DFT results

With r²SCAN, we obtain for Rh3Zn2Ge (P4/nmm, No. 129) a volume of the conventional unit cell of 160.4 Å³ and a number of formula units Z of 2. Calculations on LaAlO3 (lanthanum aluminum oxide) (P63/mmc, No. 194) with r²SCAN yield a volume of the conventional unit cell of 135.6 Å³ and a number of atoms in the cell of 10. With r²SCAN, we obtain for AuTlAs2 (C2/m, No. 12) a volume of the conventional unit cell of 219.6 Å³ and a number of formula units Z of 2. Calculations on MgBeHg2S4 (I-42m, No. 121) with r2SCAN+SOC yield a volume of the conventional unit cell of 345.4 Å³ and a number of atoms in the cell of 16. With r²SCAN, we obtain for VMo2 (C2/m, No. 12) a volume of the conventional unit cell of 177.4 Å³, a number of formula units Z of 4 and a volume per atom of 14.78 Å³. With PBE0, we obtain for Lu4HfO8 (Cmc21, No. 36) a volume of the conventional unit cell (52 atoms) of 797.2 Å³ and a volume per atom of 15.33 Å³. With CHGNet 0.3.0 (machine-learned potential), we obtain for Cd5HgSe3Te3 (Cm, No. 8) a volume of the conventional unit cell (Z = 2) of 795.8 Å³. With r2SCAN+SOC, we obtain for GaAlAs2 (P3m1) a volume of the conventional unit cell of 91.31 Å³ and a number of atoms in the cell of 4. Calculations on Pb2BiNbO6 (Pmm2, No. 25) with GGA-PBE yield a volume of the conventional unit cell (Z = 1) of 180.1 Å³ and a volume per atom of 18.01 Å³. Calculations on HfZrS4 (C2/c, No. 15) with r2SCAN+D3(BJ) yield a volume of the conventional unit cell (24 atoms) of 538.5 Å³ and a volume per atom of 22.44 Å³. With GGA-PBEsol, we obtain for BaRh2B2 (Fddd) a volume of the conventional unit cell (40 atoms) of 623.2 Å³ and a volume per atom of 15.58 Å³. Calculations on Ca2Zn5O7 (R3m, No. 160) with MACE-MPA-0 (machine-learned potential) yield a volume of the conventional unit cell (hexagonal axes, Z = 3) of 587.1 Å³ and a volume per atom of 13.98 Å³. Calculations on Mg3ZnO2S2 (Pmm2, No. 25) with r²SCAN yield a volume of the conventional unit cell (8 atoms) of 109.1 Å³ and a volume per atom of 13.64 Å³. With revTPSS, we obtain for CdPb3Se3Te (R3m, No. 160) (remark: doubtful: it relaxed to a cell whose proportions differ from the given one's by over 8%) a volume of the conventional unit cell (hexagonal axes, Z = 3) of 734.4 Å³. Calculations on YAlCO (R-3m) with SevenNet-l3i5 (machine-learned potential) yield a volume of the conventional unit cell (hexagonal axes) of 324.6 Å³, a number of atoms in the cell of 24 and a volume per atom of 13.53 Å³. With BLYP, we obtain for bcc vanadium metal a volume of the conventional unit cell (2 atoms) of 27.67 Å³. With r²SCAN, we obtain for SrAu2ZnSi (I-4m2) a volume of the conventional unit cell of 208.6 Å³ and a number of formula units Z of 2. With GGA-PBEsol, we obtain for SnSi3O8 (Immm, No. 71) a volume of the conventional unit cell of 214.6 Å³ and a number of atoms in the cell of 24. With MACE-MPA-0 (machine-learned potential), we obtain for cotunnite-type barium dihydride a volume of the conventional unit cell (12 atoms) of 220.0 Å³ and a volume per atom of 18.34 Å³. With MACE-MPA-0 (a learned potential that was trained on PBE), at its own relaxed structure and not DFT's, we obtain for θ-triiron carbide a volume of the conventional unit cell (16 atoms) of 152.6 Å³. Calculations on ThRhGe (Cmcm, No. 63) with r²SCAN yield a volume of the conventional unit cell (Z = 4) of 256.2 Å³ and a volume per atom of 21.35 Å³. With BEEF-vdW, we obtain for infinite-layer LaNiO2 a volume of the conventional unit cell (Z = 1) of 54.24 Å³ and a volume per atom of 13.56 Å³. Calculations on Sc4PSeS2 (Cmmm, No. 65) with PET-OMat-S (machine-learned potential) yield a volume of the conventional unit cell of 301.0 Å³ and a number of atoms in the cell of 16. Calculations on BaAlSi (P-6m2, No. 187) with MACE-MPA-0 (machine-learned potential) yield a volume of the conventional unit cell (Z = 1) of 81.95 Å³. With MACE-MPA-0 (machine-learned potential), we obtain for In4PAs2Sb (Pm, No. 6) a volume of the conventional unit cell of 242.8 Å³ and a number of atoms in the cell of 8. With r²SCAN, we obtain for Y4CBiSb (Cmcm, No. 63) a volume of the conventional unit cell of 734.2 Å³ and a number of formula units Z of 4. With r²SCAN, we obtain for chalcopyrite AgInSe2 (I-42d) a volume of the conventional unit cell of 449.6 Å³, a number of formula units Z of 4 and a volume per atom of 28.10 Å³. Calculations on Mn15Ni47BeB (Imm2, No. 44) with GGA-PBEsol yield a volume of the conventional unit cell of 1358 Å³ and a number of atoms in the cell of 128. With EAM (force field), we obtain for L12 TaCo3 (Pm-3m) a volume of the conventional unit cell of 49.33 Å³ and a number of formula units Z of 1. With GGA-PBE, we obtain for Pb2NiIrO6 (R3m, No. 160) a volume of the conventional unit cell (hexagonal axes, 30 atoms) of 384.0 Å³. With r²SCAN, we obtain for Zr3Co4Ge4 (Immm, No. 71) a volume of the conventional unit cell of 324.8 Å³, a number of formula units Z of 2 and a volume per atom of 14.77 Å³. Calculations on W3Ru (Pm-3m) with SevenNet-l3i5 (machine-learned potential) yield a volume of the conventional unit cell (4 atoms) of 63.60 Å³.